At the HSE level, a native Cu interstitial (Cu_i) in BaCu2Se2 in Pnma, orthorhombic shows a (+/0) thermodynamic transition level above the valence band edge of 1.65 eV and a (+/0) thermodynamic transition level below the conduction band edge of 0.03 eV.